Computed values

When CrFe2GaC [P4/mmm] is calculated with DFT (r2SCAN), the magnetic moment is 0.12 μB per atom. We ran r²SCAN+U on CrO<sub>12</sub>V<sub>5</sub> [#5] and found that its magnetic moment is 0.39 μB per atom. When FeO<sub>6</sub>PoY [#163] is calculated with r²SCAN+U, the magnetic moment is 0.00 μB per atom. When B<sub>4</sub>MoTb [#55] is calculated with DFT (r2SCAN) (remark: 4f moments left out), the magnetic moment is 0.00 μB per atom. When Ca<sub>15</sub>Ir<sub>4</sub>NiO<sub>24</sub> [#3] is calculated with r²SCAN+U, the magnetic moment is 0.05 μB per atom. We ran DFT (r2SCAN) on ScRhCu2 [P2/m] and found that its magnetic moment is 0.00 μB per atom. We ran r²SCAN+rVV10+SOC on PtReS<sub>3</sub>Se [#156] and found that its magnetic moment is 0.16 μB per atom. We ran DFT-PBEsol on Fe<sub>3</sub>Ni<sub>12</sub>Pd [#123] and found that its magnetic moment is 1.02 μB per atom. When Fe4Mn8In3Ga [Pm-3m] is calculated with AM05, the magnetic moment is 1.89 μB per atom. When N<sub>2</sub>ZnZr [#33] is calculated with DFT (r2SCAN), the magnetic moment is 0.00 μB per atom. We ran DFT (r2SCAN) on C<sub>2</sub>Mn<sub>4</sub>PZn [#187] and found that its magnetic moment is 0.09 μB per atom. When Ti2ZrMoS8 [P2/m] (on the lattice of Ti2ZrMoSe8) is calculated with hybrid DFT (HSE06), the magnetic moment is 0.17 μB per atom.